First-principles data

ThOS (thorium oxysulfide) (P4/nmm, no. 129) by r²SCAN+D4 -> unit cell volume (Z = 2) 106.3 Å³